trigonal Ti6Pb2O (P-3m1, No. 164) | r2SCAN meta-GGA | electrons per atom (filled shells, Ti 3d): 2.9 | band centre from the Fermi level (filled shells, Ti 3d): -1.35 eV | electrons per atom (filled shells, Pb 6s): 1.5 | band centre from the Fermi level (filled shells, Pb 6s): -9.77 eV | electrons per atom (filled shells, Pb 6p): 3.3 | band centre from the Fermi level (filled shells, Pb 6p): -3.14 eV
cubic Li3TlTiS4 (P-43m, No. 215) | r2SCAN+rVV10 | electrons per atom (filled shells, Tl 6s): 1.9 | band centre from the valence band top (filled shells, Tl 6s): -3.26 eV | electrons per atom (filled shells, Tl 6p): 0.8 | electrons per atom (filled shells, Ti 3d): 2.8 | electrons per atom (filled shells, S 3p): 4.9 | band centre from the valence band top (filled shells, S 3p): -1.28 eV
trigonal Ba3SnGe2O8 (P-3m1, No. 164) | r2SCAN meta-GGA | electrons per atom (filled shells, Ge 4s): 0.5 | band centre from the valence band top (filled shells, Ge 4s): -7.90 eV | electrons per atom (filled shells, Ge 4p): 1.0 | band centre from the valence band top (filled shells, Ge 4p): -4.87 eV | electrons per atom (filled shells, O 2p): 5.1 | band centre from the valence band top (filled shells, O 2p): -3.34 eV
KMo6S8 (R-3) | r2SCAN meta-GGA | electrons per atom (filled shells, K 3p): 6.0 | band centre from the Fermi level (filled shells, K 3p): -13.52 eV | electrons per atom (filled shells, Mo 4d): 5.1 | band centre from the Fermi level (filled shells, Mo 4d): -2.66 eV | electrons per atom (filled shells, S 3p): 4.5 | band centre from the Fermi level (filled shells, S 3p): -3.58 eV
Ti2CoPt2CuAl2 (P-4m2) | r2SCAN meta-GGA | electrons per atom (filled shells, Ti 3d): 2.9 | band centre from the Fermi level (filled shells, Ti 3d): -2.60 eV | electrons per atom (filled shells, Co 3d): 7.8 | band centre from the Fermi level (filled shells, Co 3d): -2.55 eV | electrons per atom (filled shells, Pt 5d): 8.9 | band centre from the Fermi level (filled shells, Pt 5d): -4.65 eV
BiGaRh2S6 (P21/m) | r2SCAN meta-GGA | electrons per atom (filled shells, Rh 4d): 7.8 | band centre from the valence band top (filled shells, Rh 4d): -2.64 eV | electrons per atom (filled shells, S 3p): 4.5 | band centre from the valence band top (filled shells, S 3p): -3.40 eV
hexagonal LuNiPb (P-62m, No. 189) | r2SCAN meta-GGA | electrons per atom (filled shells, Pb 6s): 1.4 | band centre from the Fermi level (filled shells, Pb 6s): -9.42 eV | electrons per atom (filled shells, Pb 6p): 2.9 | band centre from the Fermi level (filled shells, Pb 6p): -3.10 eV
orthorhombic La2Ga3Si (Pmm2, No. 25) | r2SCAN meta-GGA | electrons per atom (filled shells, La 5d): 2.1 | band centre from the Fermi level (filled shells, La 5d): -1.92 eV | electrons per atom (filled shells, La 4f): 0.1 | band centre from the Fermi level (filled shells, La 4f): -1.76 eV | electrons per atom (filled shells, Ga 4s): 1.0 | band centre from the Fermi level (filled shells, Ga 4s): -7.08 eV
Mg2Ag3Zn3 (Pmmm) | r2SCAN meta-GGA | electrons per atom (filled shells, Ag 4d): 9.9 | band centre from the Fermi level (filled shells, Ag 4d): -5.53 eV | electrons per atom (filled shells, Zn 3d): 10 | band centre from the Fermi level (filled shells, Zn 3d): -7.78 eV
Y2CoCuGe4 (Amm2) | r2SCAN meta-GGA | electrons per atom (filled shells, Ge 4s): 1.4 | band centre from the Fermi level (filled shells, Ge 4s): -9.13 eV | electrons per atom (filled shells, Ge 4p): 3.0 | band centre from the Fermi level (filled shells, Ge 4p): -3.55 eV
Sr6BiSb2As (P21/c) | r2SCAN+rVV10 | electrons per atom (filled shells, Sb 5p): 4.9 | band centre from the valence band top (filled shells, Sb 5p): -0.94 eV | electrons per atom (filled shells, As 4s): 1.8 | band centre from the valence band top (filled shells, As 4s): -9.27 eV | electrons per atom (filled shells, As 4p): 5.0 | band centre from the valence band top (filled shells, As 4p): -1.21 eV
tetragonal CuAuSb (P4/nmm, No. 129) | r2SCAN meta-GGA | electrons per atom (filled shells, Sb 5p): 3.6 | band centre from the Fermi level (filled shells, Sb 5p): -3.82 eV
monoclinic Y2Ta3Ge4 (P21/c, No. 14) | r2SCAN meta-GGA | electrons per atom (filled shells, Y 4d): 2.3 | band centre from the Fermi level (filled shells, Y 4d): -2.49 eV | electrons per atom (filled shells, Ta 5d): 4.1 | band centre from the Fermi level (filled shells, Ta 5d): -2.23 eV | electrons per atom (filled shells, Ge 4s): 1.3 | band centre from the Fermi level (filled shells, Ge 4s): -9.29 eV
orthorhombic C2O2Cl2 (Pbca, No. 61) | r2SCAN+rVV10 | electrons per atom (filled shells, C 2p): 2.0 | band centre from the valence band top (filled shells, C 2p): -6.06 eV | electrons per atom (filled shells, O 2p): 4.5 | band centre from the valence band top (filled shells, O 2p): -3.62 eV | electrons per atom (filled shells, Cl 3p): 5.0 | band centre from the valence band top (filled shells, Cl 3p): -2.03 eV
triclinic C11H11F3N2O3S (P-1, No. 2) | r2SCAN+rVV10 | electrons per atom (filled shells, N 2p): 3.5 | band centre from the valence band top (filled shells, N 2p): -4.28 eV | electrons per atom (filled shells, S 3p): 1.4 | band centre from the valence band top (filled shells, S 3p): -7.75 eV | electrons per atom (filled shells, F 2p): 5.1 | band centre from the valence band top (filled shells, F 2p): -7.01 eV
orthorhombic LaRh3Ge2 (Imma, No. 74) | r2SCAN meta-GGA | electrons per atom (filled shells, Ge 4s): 1.3 | band centre from the Fermi level (filled shells, Ge 4s): -9.68 eV | electrons per atom (filled shells, Ge 4p): 2.7 | band centre from the Fermi level (filled shells, Ge 4p): -4.00 eV